First-principles data

| compound | space group | functional | result |
|---|---|---|---|
| tantalum niobium carbide (TaNbC$_2$) | P4/mmm | SevenNet-0 (machine-learned potential) | conventional cell volume 45.37 Å³; number of formula units Z 1 |
| ZrSiC2 | R3m | PBE | cell volume (hexagonal axes) 161.5 Å³; number of formula units Z 3 |
| ThNI | R$\bar{3}$m | r2SCAN+rVV10 | volume of the conventional unit cell (hexagonal axes) 473.0 Å³; number of atoms in the cell 18 |
| WAsI | Pm | rev-vdW-DF2 | unit-cell volume 281.1 Å³; number of formula units Z 4 |
| strontium copper oxide (Sr$_2$Cu$_3$O$_5$) | Cmmm | PBEsol | cell volume (20 atoms) 258.8 Å³ |
| Ca$_2$NH | R$\bar{3}$m | LDA | cell volume (hexagonal axes, Z = 3) 180.0 Å³ |
| bismuth tantalum selenide (BiTaSe$_4$) | P$\bar{1}$ | r2SCAN+rVV10 | cell volume V 323.0 Å³; number of formula units Z 2 |
| CuAuSn | I4/mmm | SevenNet-l3i5 (machine-learned potential) | unit-cell volume 226.6 Å³; number of formula units Z 4; volume per atom 18.88 Å³ |
| Mg2ScSbO6 | R3 | BEEF-vdW | cell volume (hexagonal axes) 341.3 Å³; number of formula units Z 3 |
| BaGe$_4$O$_9$ | P321 | r²SCAN | volume of the conventional unit cell (42 atoms) 559.0 Å³ |
| intermetallic La$_3$Ir$_8$Ag | R3m | PBEsol | unit cell volume (hexagonal axes, 36 atoms) 655.9 Å³ |
| CSi$_3$ | R3m | MACE-MPA-0 (machine-learned potential) | unit cell volume (hexagonal axes, 12 atoms) 176.1 Å³; volume per atom 14.67 Å³ |
| intermetallic FePd$_2$Cd | I4/mmm | r²SCAN | unit-cell volume (8 atoms) 123.2 Å³ |
| hafnium titanium cobalt silicide (HfTiCoSi$_2$) | I$\bar{4}$m2 | MACE-MPA-0 (machine-learned potential) | unit cell volume (10 atoms) 156.8 Å³; volume per atom 15.68 Å³ |
| lead tin oxide (PbSnO$_3$) | P4/mbm | AM05 | cell volume V 138.1 Å³; number of formula units Z 2; volume per atom 13.81 Å³ |
| In$_4$Ga$_2$PSb$_5$ | P3m1 | PET-OMAD-S (machine-learned potential) | unit-cell volume 371.1 Å³; number of formula units Z 1 |
| zinc aluminum telluride (Zn$_3$Al$_2$Te$_6$) | C2 | r²SCAN | unit-cell volume (Z = 2) 662.9 Å³ |
| (H$_3$O)VF$_6$ | P$\bar{1}$ | r2SCAN+rVV10 | volume of the conventional unit cell 217.4 Å³; number of formula units Z 2 |
| Lu2Sc3N5 | Immm | PET-OMAD-S+D3(BJ) (machine-learned potential) | unit-cell volume (Z = 2) 229.6 Å³ |
| Li$_2$GaPTe | P4/mmm | PET-OMAD-S (machine-learned potential) | unit cell volume (Z = 1) 98.23 Å³ |
| intermetallic YbNiIn$_2$ | Cmcm | PBEsol | volume of the unit cell 1620 Å³; number of atoms in the cell 80 |
| Er(OH)Se | Pnma | r2SCAN+rVV10 | volume of the conventional unit cell (16 atoms) 253.8 Å³ |
| CoAl | P213 | r²SCAN | cell volume 94.08 Å³; number of atoms in the cell 8 |
| actinium gallium nitride (Ac$_2$GaN$_3$) | Pnma | r2SCAN+rVV10 | cell volume V (Z = 4) 401.0 Å³ |